Simulation summary

At the HSE06 with spin–orbit coupling level, the AlAsP (6.25% P)/In0.3125Ga0.6875As0.125P0.875 heterojunction, pseudomorphic on GaAs(001) shows an electron barrier from the first layer into the second of 0.086 eV, a hole barrier from the first layer into the second of -0.230 eV, a calculated first layer's gap of 1.987 eV and a calculated second layer's gap of 1.842 eV.
At the HSE06 with spin–orbit coupling level, the AlGaSb (68.75% Al)/InAlSb (6.25% In) heterojunction, pseudomorphic on InAs(001) shows an electron barrier from the first layer into the second of -0.025 eV, a hole barrier from the first layer into the second of 0.093 eV, a calculated first layer's gap of 1.298 eV and a calculated second layer's gap of 1.366 eV.
According to HSE06 with spin–orbit coupling, the Si0.90625Ge0.03125Sn0.0625/SiGe (71.875% Ge) heterojunction, pseudomorphic on Si(001) has an electron barrier from the first layer into the second of 0.275 eV, a hole barrier from the first layer into the second of -0.474 eV, a calculated first layer's gap of 0.829 eV and a calculated second layer's gap of 0.630 eV.
According to HSE06 with spin–orbit coupling, the AlAsSb (68.75% Sb)/InAlAs (93.75% In) heterojunction, pseudomorphic on InAs0.5P0.5(001) has an electron barrier from the first layer into the second of -1.131 eV, a hole barrier from the first layer into the second of 0.091 eV, a calculated first layer's gap of 1.490 eV and a calculated second layer's gap of 0.449 eV.
At the HSE06 with spin–orbit coupling level, the InAlP (62.5% In)/InAlP (31.25% In) heterojunction, pseudomorphic on In0.3125Al0.6875P(001) shows an electron barrier from the first layer into the second of -0.154 eV, a hole barrier from the first layer into the second of 0.245 eV, a calculated first layer's gap of 2.10 eV and a calculated second layer's gap of 2.19 eV.
At the a dielectric-dependent hybrid with spin–orbit coupling level, SrTiO3/K0.5Ag0.5NbO3 on SrTiO3(001) (remark: this method failed a lab check: barrier for electrons) shows an electron barrier from the first layer into the second of -0.602 eV.
According to HSE06 with spin–orbit coupling, the AlAsP (81.25% P)/AlGaP (37.5% Al) heterojunction, pseudomorphic on GaAs0.1875P0.8125(001) has an electron barrier from the first layer into the second of 0.320 eV, a hole barrier from the first layer into the second of -0.249 eV, a calculated first layer's gap of 2.105 eV and a calculated second layer's gap of 2.176 eV.
At the HSE06 with spin–orbit coupling level, the InAs/InAsP (43.75% P) heterojunction, pseudomorphic on InAs(001) shows an electron barrier from the first layer into the second of 0.200 eV, a hole barrier from the first layer into the second of 0.108 eV, a calculated first layer's gap of 0.300 eV and a calculated second layer's gap of 0.607 eV.
At the HSE06 with spin–orbit coupling level, the InGaAs (87.5% In)/InAlSb (31.25% In) heterojunction, pseudomorphic on InAs(001) shows an electron barrier from the first layer into the second of 1.35 eV, a hole barrier from the first layer into the second of -0.425 eV, a calculated first layer's gap of 0.256 eV and a calculated second layer's gap of 1.18 eV.
At the HSE06 with spin–orbit coupling level, Zn0.125Cd0.8125Mg0.0625Se/CdSe on GaSb(001) shows an electron barrier from the first layer into the second of -0.115 eV, a hole barrier from the first layer into the second of -0.025 eV, a calculated first layer's gap of 1.527 eV and a calculated second layer's gap of 1.388 eV.
According to a dielectric-dependent hybrid with spin–orbit coupling, the KTaO3/LaGa0.75In0.25O3 heterojunction, pseudomorphic on KTaO3(001) (remark: this method failed a lab check: barrier for electrons) has an electron barrier from the first layer into the second of 1.706 eV.
At the HSE06 with spin–orbit coupling level, the CdSTe (25% Te)/In0.9375Al0.0625As0.6875P0.3125 heterojunction, pseudomorphic on GaSb(110) (remark: this method failed a lab check: barrier for electrons) shows an electron barrier from the first layer into the second of -0.266 eV.
According to HSE06 with spin–orbit coupling, the CdSSe (56.25% Se)/AlSb heterojunction, pseudomorphic on GaSb(110) (remark: this method failed a lab check: barrier for electrons) has an electron barrier from the first layer into the second of 1.306 eV.
According to a dielectric-dependent hybrid with spin–orbit coupling, the SrHf0.5Sn0.5O3/LaLuO3 heterojunction, pseudomorphic on LaLuO3(001) (remark: this method failed a lab check: barrier for electrons) has an electron barrier from the first layer into the second of 1.153 eV.
At the HSE06 with spin–orbit coupling level, the GaAs/In0.125Al0.875As0.625P0.375 heterojunction, pseudomorphic on GaAs(001) shows an electron barrier from the first layer into the second of 0.042 eV, a hole barrier from the first layer into the second of 0.635 eV, a calculated first layer's gap of 1.304 eV and a calculated second layer's gap of 1.982 eV.
According to HSE06 with spin–orbit coupling, the SiGe (37.5% Ge)/SiGe (12.5% Ge) heterojunction, pseudomorphic on Si(110) has an electron barrier from the first layer into the second of -0.049 eV, a hole barrier from the first layer into the second of 0.270 eV, a calculated first layer's gap of 0.795 eV and a calculated second layer's gap of 1.016 eV.
At the HSE06 with spin–orbit coupling level, the InAlAs (87.5% In)/In0.25Al0.75As0.1875Sb0.8125 heterojunction, pseudomorphic on In0.875Al0.125As(001) shows an electron barrier from the first layer into the second of 1.12 eV, a hole barrier from the first layer into the second of -0.395 eV, a calculated first layer's gap of 0.567 eV and a calculated second layer's gap of 1.30 eV.
According to HSE06 with spin–orbit coupling, InAs0.4375P0.5625/In0.9375Ga0.0625P on InP(001) has an electron barrier from the first layer into the second of 0.201 eV, a hole barrier from the first layer into the second of 0.268 eV, a calculated first layer's gap of 0.896 eV and a calculated second layer's gap of 1.365 eV.
At the HSE06 with spin–orbit coupling level, the AlAsSb (50% Sb)/AlAsSb (25% Sb) heterojunction, pseudomorphic on InP(001) shows an electron barrier from the first layer into the second of -0.207 eV, a hole barrier from the first layer into the second of 0.141 eV, a calculated first layer's gap of 1.566 eV and a calculated second layer's gap of 1.500 eV.
According to a dielectric-dependent hybrid with spin–orbit coupling, β-Al0.75In0.5Ga0.75O3/β-In0.5Ga1.5O3 on β-Al0.75In0.5Ga0.75O3(001) has an electron barrier from the first layer into the second of -0.361 eV, a calculated first layer's gap of 4.942 eV and a calculated second layer's gap of 4.558 eV.
According to HSE06 with spin–orbit coupling, the AlAsSb (50% Sb)/InAlAs (62.5% In) heterojunction, pseudomorphic on InP(110) has an electron barrier from the first layer into the second of -0.506 eV, a hole barrier from the first layer into the second of 0.147 eV, a calculated first layer's gap of 1.52 eV and a calculated second layer's gap of 1.16 eV.
At the HSE06 with spin–orbit coupling level, the GaAs/InGaP (56.25% In) heterojunction, pseudomorphic on AlAs0.875Sb0.125(001) shows an electron barrier from the first layer into the second of 0.151 eV, a hole barrier from the first layer into the second of 0.470 eV, a calculated first layer's gap of 1.112 eV and a calculated second layer's gap of 1.733 eV.
According to a dielectric-dependent hybrid with spin–orbit coupling, the LaScO3/La0.5Bi0.5ScO3 heterojunction, pseudomorphic on GdScO3(001) (remark: this method failed a lab check: barrier for electrons) has an electron barrier from the first layer into the second of -1.62 eV.
At the HSE06 with spin–orbit coupling level, Al0.6875Ga0.3125P/AlP on GaP(001) shows an electron barrier from the first layer into the second of -0.183 eV, a hole barrier from the first layer into the second of 0.184 eV, a calculated first layer's gap of 2.203 eV and a calculated second layer's gap of 2.204 eV.